Ge₂O₆Ti (R3, rhombohedral) was studied in r2SCAN+rVV10, where its density equals 5.16 g/cm³, its energy above competing phases equals 137 meV/atom and its cohesive energy equals 5.61 eV/atom.